Calculations on holes in Be2(BO3)(OH)·H2O (space group P1) with r2SCAN with spin–orbit coupling (remark: The holes are so heavy that they may hop rather than move in bands, which the calculation assumes) yield a S at carrier concentration 1e+18 cm⁻³ and T = 600 K of 834 μV K⁻¹, a S at carrier concentration 1e+19 cm⁻³ and T = 600 K of 636 μV K⁻¹, a S at carrier concentration 1e+20 cm⁻³ and T = 600 K of 438 μV K⁻¹ and a S at carrier concentration 1e+21 cm⁻³ and T = 600 K of 241 μV K⁻¹. With DFT-HSE06, we obtain for cubic Ti3Sn (space group Pm-3m) (+1% uniaxial strain along [111], other dimensions held) a min. optical phonon freq. at Γ (imag. as negative) of 121.5 cm^-1. Calculations on hexagonal MoP(10-10) on a monoclinic ZrSe3(001) substrate with r2SCAN+rVV10 with HSE06 band edges (remark: this method failed a lab check: a barrier's change between two metals on one substrate) yield a Φ_Bn of 0.41 eV and a Φ_Bp of 0.54 eV. With r2SCAN+rVV10, we obtain for monoclinic Ba2CaYSe4 (space group P2/m) a mean Bader charge on barium atoms of 1.31 e, a mean Bader charge on calcium atoms of 1.48 e, a mean Bader charge on yttrium atoms of 1.88 e and a mean Bader charge on selenium atoms of -1.49 e. With r2SCAN+rVV10, we obtain for the monoclinic BiVO4(010)/4H SiC(11-20) interface a work of separation of 2.64 J/m², a d_min (film–substrate) of 1.65 angstrom and a potential step due to the interface dipole of 0.162 eV. Calculations on F on the O site (F_O) in a-TeO2 (mean over sites) with DFT-HSE06 (remark: this method failed its lab check; a learned potential made the glass; only 3 of 6 sites gave a value) yield an effective Hubbard U in charge state 0 of -1.00 eV. Calculations on B20 NiSi (space group P2_13) with isotropic Eliashberg theory in r2SCAN yield an isotropic Eliashberg T_c (r2SCAN, SOC-corrected where applicable) of 0.0 K. With DFT-r2SCAN, we obtain for tetragonal La5Y4Mg (space group P4/mmm) a total magnetic moment per atom of 0.00 μB per atom. Calculations on orthorhombic LaCrTe3 (space group Pnma) with DFT-HSE06 yield a calculated energy band gap of 0.35 eV. Calculations on monoclinic YCu2ScTe4 (space group P2/m) with HSE06 with spin–orbit coupling yield an undoped Seebeck coefficient at 300 K in the density-of-states scattering model of 253 μV K⁻¹, an undoped Seebeck coefficient at 600 K in the density-of-states scattering model of 111 μV K⁻¹ and an undoped Seebeck coefficient at 900 K in the density-of-states scattering model of 92 μV K⁻¹. With the study of a defect (r2SCAN, against HSE06's band edges), we obtain for interstitial F in brookite TiO2 (space group Pbca) a mid-gap defect formation energy in the most favourable chemical-potential limit of 2.78 eV and a formation energy of interstitial F at mid-gap, referenced to elemental F of 0.09 eV. With DFT-r2SCAN, we obtain for Heusler FeCo2Ge (+1.2% uniaxial strain along [110]) a calculated energy band gap of 0.00 eV. With DFT-r2SCAN, we obtain for 10H-ZnS (space group P63mc) a min. optical phonon freq. at Γ (imag. as negative) of 27.90 cm^-1, an average high-frequency dielectric constant of 5.422, a static refractive index n(0) averaged over directions of 2.329 and a n_e − n_o of 0.004. In the lab, ZnS (phase not stated) shows a refractive index of 2.356 (Ag-activated). In the lab, ZnS (wurtzite, P63mc) shows a size of the birefringence of 0.02. In the lab, ZnS (zincblende, F-43m) shows an electronic permittivity of 5.07. With r2SCAN+rVV10, we obtain for a-La17.9Al10.7Hf9.5O61.9 (remark: a learned potential made the glass; this method failed its lab check; its conductivities tend to be low) a κ_AF at 600 K of 0.840 W/m-K. With r2SCAN+rVV10, we obtain for K2UO2Br4 (space group C2/m) a 3p-projected electron count per K site in the occupied bands of 6.0, a centre of gravity of the occupied K 3p states with respect to the top of the valence band of -11.91 eV, a 6d-projected electron count per U site in the occupied bands of 1.9, a centre of gravity of the occupied U 6d states with respect to the top of the valence band of -2.91 eV, a 5f-projected electron count per U site in the occupied bands of 2.8 and a centre of gravity of the occupied U 5f states with respect to the top of the valence band of -1.88 eV. Calculations on rhombohedral Li4In3RhO8 (space group R-3m) with DFT-r2SCAN yield an effective mass of conduction electrons within the a–b plane of 1.1 mₑ and a m_e* along c of 1.9 mₑ. Calculations on tetragonal Ag2MnGeS4 (space group I-42m) with DFT-r2SCAN yield a silver electric field gradient (V_zz) of -5.63 ×10²¹ V/m², an asymmetry parameter of the electric field gradient at Ag of 0.00, a manganese electric field gradient (V_zz) of 4.11 ×10²¹ V/m², an asymmetry parameter of the electric field gradient at Mn of 0.00, a magnitude of the Mn quadrupole coupling constant of 32.8 MHz and a highest ν_NQR(Mn) of 9.83 MHz. With DFT-r2SCAN, we obtain for the (30-32) surface of ScPtIn (space group P-62m) a WF of 4.00 eV. Calculations on tetragonal Mg4NiSTe4 (space group I-4) with LAK yield a total magnetic moment per atom of 0.20 μB per atom. With DD-RSH-CAM, we obtain for Si on the Al site (Si_Al) in monoclinic InAlTe3 (space group Cc) a transition level ε(+/0) measured from the VBM of 1.31 eV, a donor ionization energy (+/0) of 0.52 eV, an acceptor ionization energy (0/−) of 1.35 eV and a transition level ε(0/−) measured down from the CBM of 0.48 eV. With DFT-r2SCAN, we obtain for orthorhombic CeEuPt2Ge4 (space group Amm2) a total magnetic moment per atom of 0.00 μB per atom. With PET-OMAD-S+D3(BJ) (machine-learned potential), we obtain for WMoSe4 (space group Cm) (at 6 GPa) (remark: without LO-TO splitting) a highest-frequency Γ mode without LO–TO splitting of 356 cm^-1. Calculations on Be on Zn's site in Zn3BeS4 (space group I-42m) (site 4d at 0 0.5 0.25, in the growth that favours it most) with r2SCAN with HSE06 band edges yield a ΔE_f(q = +2) with the Fermi energy at the VBM of 0.93 eV, a ΔE_f(q = 0) with the Fermi energy at the VBM of 0.12 eV and a ΔE_f(q = -2) with the Fermi energy at the VBM of 8.52 eV. With r2SCAN+rVV10, we obtain for orthorhombic Sr3NbAs3O (space group Pnma) a 4d-projected electron count per Nb site in the occupied bands of 3.7, a centre of gravity of the occupied Nb 4d states with respect to the top of the valence band of -2.66 eV, a 4s-projected electron count per As site in the occupied bands of 1.7, a centre of gravity of the occupied As 4s states with respect to the top of the valence band of -9.50 eV, a 4p-projected electron count per As site in the occupied bands of 4.4 and a centre of gravity of the occupied As 4p states with respect to the top of the valence band of -1.35 eV. Calculations on orthorhombic Ca3Bi2F (space group Pnma) with r2SCAN+rVV10 yield a density of states at the Fermi level of 0.15 per eV per atom. Calculations on double perovskite Ca2MgTeO6 (at 600 K) with DFT-r2SCAN yield a frequency at which the normalised accumulated lattice thermal conductivity for 100 nm crystallites reaches 50% of 89 cm^-1 and a frequency at which the normalised accumulated lattice thermal conductivity for 100 nm crystallites reaches 90% of 252 cm^-1. Calculations on Y2Mn5B4 (space group Fmmm) with DFT-r2SCAN yield an avg. Bader vol. (Y) of 14.6 Å³, an avg. Bader vol. (Mn) of 12.3 Å³ and an avg. Bader vol. (B) of 12.1 Å³. With DFT-r2SCAN, we obtain for Ni on the Cr site (Ni_Cr) (site 1 of 3) in triclinic TlCr5Se8 (space group P-1) (1 in 10) a substitution energy E_sub of 1.52 eV. Calculations on monoclinic Ag2YGaGeO6 (space group C2) (on the lattice of Ag2InGaGeO6) with DFT-PBEsol yield a strong-absorption edge at α = 10 × 10⁴ cm⁻¹ of 3.753 eV, an optical reflectivity at a wavelength of 589 nm of 15.15 %, a 589 nm refractive index of 2.274, an extinction coefficient k at 589 nm of 0.009, a 193 nm refractive index of 1.850 and an extinction coefficient k at 193 nm of 1.028. Calculations on orthorhombic Fe4PdNi5 (space group Pmmm) with DFT-PBEsol yield a formation energy of -0.03 eV atom⁻¹. Calculations on orthorhombic C4H4O6Pb (space group P2_12_12_1) with r2SCAN+rVV10 yield a single-crystal elastic constant C11 of 93.9 GPa, a single-crystal elastic constant C12 of 32.6 GPa, a single-crystal elastic constant C13 of 35.5 GPa, a single-crystal elastic constant C22 of 48.7 GPa, a single-crystal elastic constant C23 of 21.0 GPa and a single-crystal elastic constant C33 of 49.3 GPa. Calculations on a-Al13.5Zr12.5Si9.6O64.4 with r2SCAN+rVV10 (remark: a learned potential made the glass) yield a dielectric constant (electronic part) of 3.27 and an ε(0) of 11.3.